Simulation summary

According to r²SCAN with HSE06 band edges, a H monovacancy (V_H) in K4(H2P2O7)2·H2O (C2/c, #15) (8f site, fractional coordinates 0.09, 0.3, 0.65) (remark: further charges may be stable) has a (-/0) defect level above the top of the valence band of 1.84 eV and a (-/0) defect level below the bottom of the conduction band of 5.27 eV.
At the r2SCAN meta-GGA level, Ti3Pt2Ga (P4/mmm, #123) shows a largest sphere-integrated spin magnetic moment of 0.74 μB.
According to HSE06 hybrid DFT, ZnAc2O4 (I4/mmm) (+1% biaxial strain in the (001) plane) has a calculated band gap Eg of 2.58 eV.
According to r²SCAN+U, Sr5V3O13 (P-3, #147) has a volume per atom of 15.2 Å³/atom.
At the r2SCAN meta-GGA level, ScFe3Ge2 (P6/mmm, #191) shows a mean Bader effective charge QB of Sc of 1.60 e, a mean Bader effective charge QB of Fe of -0.08 e and a mean Bader effective charge QB of Ge of -0.68 e.
According to r2SCAN meta-GGA, Ba2InF7 (P21/c, #14) has a dimensionless Fröhlich coupling strength for electrons of 4.34, an Eb (electron polaron) of 188 meV, a conduction-band polaron mass of 1.8 mₑ and a mean longitudinal optical phonon energy of 41 meV.
At the HISS level, ZrAuGa2 (P4/mmm, #123) (P = 1.5 GPa) shows a minimum optical phonon frequency ω_min at the Γ point (imaginary modes negative) of 67.69 cm-1.
At the r2SCAN meta-GGA level, LiPd6Be5 (Immm, #71) shows a closest Pd–Be contact distance of 2.43 Å and a closest Li–Pd contact distance of 2.47 Å.
At the MACE-MPA-0 (machine-learned potential) level, V8AlGe2 (C2/m, #12) shows a minimum optical phonon frequency ω_min at the Γ point (imaginary modes negative) of 112.2 cm-1.
According to r²SCAN+rVV10, NaLiThBr6 (P-31c, #163) has a volume per atom of 30.8 Å³/atom.
According to HSE06 hybrid DFT, Cr2Ti2O7 (C2/m, #12) has a calculated minimum direct band gap of 4.06 eV.
According to r2SCAN meta-GGA, CoAl (Imma) (no spin) has a calculated band gap Eg of 0.00 eV. Experiment gives CoAl (Pm-3m) a band gap of 0 eV (metallic, no gap).
At the r²SCAN+U+rVV10 shifted to the HSE06 gap level, Cr2MoO8 (Cmm2, #35) shows a refractive index extrapolated to infinite wavelength of 2.38, a high-frequency relative permittivity of 5.68, a refractive index n (λ = 589 nm) of 2.60, an optical anisotropy Δn in the long-wavelength limit of 0.221, a Δn at 589 nm of 0.350 and a photon energy at which the direct absorption coefficient reaches 1 μm⁻¹ of 2.60 eV.
According to r²SCAN shifted to the HSE06 gap, Li3Sc2PuSe6 (C2/m, #12) has a calculated offset of the absorption onset above the band gap of 0.28 eV, a photon energy at which the direct absorption coefficient reaches 10 μm⁻¹ of 3.01 eV, a coefficient of direct absorption for 589 nm light of 0.00 per μm and a limiting efficiency of a 0.5-micrometre-thick solar cell based on the direct absorption spectrum of 14.2 %.
According to r2SCAN meta-GGA, the (110) surface of InGa2N3 (Cmc21) (ending in InGaN over N) has an isotropic part of the surface stress tensor (positive for tension) of 0.0 N/m.
At the r2SCAN meta-GGA level, Ba3Sr3PuO8 (R-3m, #166) shows an electron density-of-states effective mass of 1.6 mₑ, a 300 K effective density of conduction-band states NC of 5.2e+19 cm^-3, a ΔE to next CB (same spin) of 0.47 eV, an energy offset to the CBM of the other spin channel of 0.69 eV, a mh* of 13 mₑ and a density-of-states mass md* for holes of 8.4 mₑ.